[LDA] Zr3GeO8 [P4/mmm]: cell volume V (Z = 1) = 122.7 Å³, volume per atom = 10.23 Å³
[PBE] EuMgPtSn [F-43m]: cell volume V (16 atoms) = 345.3 Å³, volume per atom = 21.58 Å³
[r2SCAN+U] LiNiFeO3 [Imm2]: cell volume V (12 atoms) = 107.5 Å³, volume per atom = 8.960 Å³
[r2SCAN+rVV10] AlSi4C4N [R3m]: cell volume V (hexagonal axes, Z = 6) = 620.4 Å³, volume per atom = 10.34 Å³
[HSE06] MgYZn2Al [I-4m2]: cell volume V (Z = 2) = 198.9 Å³
[r2SCAN] BaNiZnAs2 [I-4m2]: cell volume V (10 atoms) = 212.3 Å³
[r2SCAN+SOC] Zr4CN3 [P2/m]: cell volume V (Z = 1) = 98.48 Å³
[SevenNet-0 (machine-learned potential)] Nb4AlTe8 [F-43m]: cell volume V (52 atoms) = 1432 Å³
[HSE06] Cu2Ga2Te3Se [C2]: cell volume V = 419.2 Å³, number of formula units Z = 2, volume per atom = 26.20 Å³
[r2SCAN] TlCu2F8 [I422]: cell volume V (Z = 2) = 282.5 Å³
[PBEsol] K2LaYTe4 [P2/m]: cell volume V (8 atoms) = 287.8 Å³
[r2SCAN+U+rVV10] Sr3VO5 [P4/mmm]: cell volume V = 126.2 Å³, number of atoms in the cell = 9
[r2SCAN+U+rVV10] MnTcO3 [P-1]: cell volume V (Z = 2) = 110.8 Å³, volume per atom = 11.08 Å³
[TM] RhZn [Pm-3m]: cell volume V (2 atoms) = 26.49 Å³
[r2SCAN+rVV10] RbGeTe2 [I-42m]: cell volume V (Z = 4) = 543.0 Å³, volume per atom = 33.94 Å³
[PET-OMat-S (machine-learned potential)] BaRuP [P4/nmm]: cell volume V = 167.1 Å³, number of atoms in the cell = 6, volume per atom = 27.84 Å³
[PBEsol] AuCuO [Cmcm]: cell volume V = 180.0 Å³, number of atoms in the cell = 12
[MEAM (force field)] TiNi3 [P2_1/m]: cell volume V = 193.3 Å³, number of atoms in the cell = 16
[r2SCAN] HgGeF6 [R-3]: cell volume V (hexagonal axes) = 321.6 Å³, number of formula units Z = 3
[SevenNet-0 (machine-learned potential)] CsLaSeTe [R3m]: cell volume V (hexagonal axes) = 486.3 Å³, number of atoms in the cell = 12, volume per atom = 40.53 Å³
[rSCAN] elemental iron [Fm-3m] (remark: doubtful): cell volume V (4 atoms) = 39.91 Å³
[LDA] FeAlF5 [Immm]: cell volume V = 157.4 Å³, number of atoms in the cell = 14
[AM05] cubic indium mononitride: cell volume V = 124.1 Å³, number of formula units Z = 4, volume per atom = 15.52 Å³
[PBE] Cd4HfSnO8 [P2/m]: cell volume V = 187.1 Å³, number of formula units Z = 1, volume per atom = 13.36 Å³
[PBE] MgZnCd6S3Se5 [Cm]: cell volume V = 871.4 Å³, number of formula units Z = 2, volume per atom = 27.23 Å³
[r2SCAN+U] GaVO3 [Pna2_1]: cell volume V (Z = 8) = 416.8 Å³
[PBEsol] Zn5S3Se2 [Imm2]: cell volume V = 407.8 Å³, number of formula units Z = 2
[r2SCAN] ZrPtPdIn [F-43m]: cell volume V = 286.5 Å³, number of formula units Z = 4
[r2SCAN] NiRu3As6P2 [P2/m]: cell volume V = 193.1 Å³, number of atoms in the cell = 12, volume per atom = 16.09 Å³
[PBEsol] Ti3GaVSe8 [R3m]: cell volume V (hexagonal axes) = 809.2 Å³, number of formula units Z = 3
[PET-OMat-S (machine-learned potential)] Rb3Bi3Te2SSe3 [Cm]: cell volume V = 835.0 Å³, number of formula units Z = 2
[PBEsol] eta-Ta2N3 [Pnma]: cell volume V (Z = 4) = 196.8 Å³